First-principles data

Formula  Functional  Remark  Vacuum work function of the separated metal slab [eV]
largely disordered Zr3Pd electrode on Al2O3, interfacial oxygen 7 nm⁻²  r2SCAN meta-GGA  a learned potential made the glass  3.422